DFT results

Formula; Symmetry; Functional; Result
tetragonal cerium lutetium iridium silicide (CeLuIr4Si4); P4/mmm, No. 123; PBE; total spin moment per formula unit 0.00 μB
triclinic (H3O)Na3(SO4)2·H2O; P1, No. 1; r2SCAN; net moment per formula unit 0.00 μB
Li2Zn3; P4132; r2SCAN; total magnetic moment 0.00 μB/formula unit
rhombohedral Sb2Te3; -; r²SCAN+rVV10; magnetic moment 0.00 μB per formula unit